Calculated properties

Ba4InIrO8(041) (No. 65), outermost layer BaO, subsurface In and 2 O / r2SCAN / electron work function: 3.46 eV
TiNiAs (No. 62), Ni/Ti site exchange, charge: 0 / r2SCAN / formation energy of a close antisite pair: 1.81 eV
Ba2Sr3Ge3Si4 (No. 189) / HSE06 / theoretical band gap Eg: 0.00 eV
MgCr2O2(PO4)2 (P1) / r²SCAN + SOC / total spin magnetisation (μ₀M_spin): 0.28 T
Sc2MoN4 (No. 194) / r2SCAN / theoretical band gap Eg: 0.00 eV
NbHgI4 (No. 12) / LDA (remark: doubtful: it relaxed to a cell whose proportions differ from the given one's by over 8%) / average volume per atom: 31.8 Å^3/atom
Mo2CoRh (Pmmm) / r2SCAN / Mo-4d N(EF) per eV per Mo atom: 0.54 / Co-3d N(EF) per eV per Co atom: 0.47 / Rh-4d N(EF) per eV per Rh atom: 0.30
ordered Ga0.2Al0.8N (No. 82) / PET-OMat-S+D3(BJ) (machine-learned potential) / lowest zone-center optical phonon frequency (negative if imaginary): 245.4 cm⁻¹
Sc5Pt2Au2 (No. 64) / r2SCAN / magnetization M: 0.09 μ_B/atom
Ag5BiSe4 (No. 71) / r2SCAN / Eg (r2SCAN, no SOC): 0.23 eV
Nb2CS2/ML ZrS2 junction / r²SCAN+rVV10 / unrelaxed work of adhesion: 0.269 J/m^2 / height of the monolayer above the substrate surface: 3.35 Å / work function Φ of the contact: 5.75 eV / change in E_vac after adding the 2D layer: -0.00330 eV
MgZrZn (No. 107) / r2SCAN / logarithmic volume derivative of the magnetic moment: 1.75 / bulk modulus (K): 72.8 GPa
La4Ru2Zn3 (No. 12) / r2SCAN / zz component of the Ru electric-field-gradient tensor in its principal axis system: 16.7 ×10²¹ V/m² / (Vxx − Vyy)/Vzz at the Ru site: 0.58 / modulus of the ruthenium nuclear quadrupole coupling e²Qq/h: 185 MHz / max. NQR freq. (Ru): 52.6 MHz
In(101) on TiO2(101) (anatase structure) / r²SCAN+rVV10 (remark: this method failed a lab check: a work of adhesion's change between two substrates) / W_sep: 0.550 J/m^2 / work of adhesion (lesser of the work of separation and twice the metal surface energy): 0.545 J/m^2 / equilibrium contact angle: 86.9 degrees
CaZnSi3 (No. 107) / HSE06 / lowest zone-center optical phonon frequency (negative if imaginary): 92.35 cm⁻¹
Au4InSb (No. 13) / r2SCAN / Drude plasma frequency: 4.99 eV / rms electron group velocity at EF: 7.61 ×10⁵ m/s / λ × ρ0: 16.1 ×10⁻¹⁶ Ω m² / min. plasma freq.: 4.76 eV / ωp,max: 5.25 eV / ρ × λ (best axis): 14.2 ×10⁻¹⁶ Ω m²